Computed values

With r2SCAN+SOC, we obtain for negative charge carriers (e⁻) in BaPbSi2O6 in Cmcm, #63 a maximum S²σ/τ at 300 K of 11 ×10¹⁰ W/(m K² s), a maximum S²σ/τ at 600 K of 18 ×10¹⁰ W/(m K² s) and a maximum S²σ/τ at 900 K of 23 ×10¹⁰ W/(m K² s).

Calculations on Cr2VS4 in C2/m, #12 with r2SCAN meta-GGA yield a maximum spin moment within an atomic sphere of 2.61 μ_B.

Calculations on CsBiP2S6 in P21 with r2SCAN+rVV10 yield a conduction-band density-of-states effective mass of 8.8 mₑ, an effective conduction band density of states (300 K) of 6.6e+20 per cm³, a spacing of the two lowest CBs of 0.03 eV, an effective mass of holes of 3.9 mₑ, a hole DOS effective mass of 5.1 mₑ and a hole effective density of states (Nv) at 300 K of 2.9e+20 per cm³.

Calculations on a 2D sheet of Hf3TaS2Se6 in P2/m, #10 (1 layer) with BEEF-vdW (remark: doubtful: it includes the strain energy of another functional's geometry) yield a formation energy per atom of -1.18 eV atom⁻¹.

Calculations on the 121Sb Mössbauer spectrum of InSbO4 in Cmmm with r2SCAN meta-GGA yield a chemical isomer shift of antimony with respect to InSb of 7.98 mm/s, a quadrupole coupling eQV_zz at the Sb site of -5.67 mm/s, an EFG Vzz (Sb) of 12.9 ×10²¹ V/m² and an antimony electric field gradient (EFG) asymmetry parameter of 0.93.

With r2SCAN+U, we obtain for Ba4FeNbO8 in P21/c, #14 a ⟨q_Bader⟩(Ba) of 1.57 e, a ⟨q_Bader⟩(Fe) of 1.70 e, a ⟨q_Bader⟩(Nb) of 2.79 e and a ⟨q_Bader⟩(O) of -1.35 e.

Calculations on Ti2CoNiGe2 in Pmc21 with r2SCAN+rVV10 yield a near-Fermi-level density of states (DOS, window half-width ≈ 0.4 eV) of 0.672 states/eV per atom.

Calculations on a vacant copper site (Va_Cu) in Cu2AlBS4 in I-4, #82 (site 2c at 0 0.5 0.25, in the growth that favours it most) with r2SCAN with HSE06 band edges yield an E_form (EF at midgap) of -0.32 eV.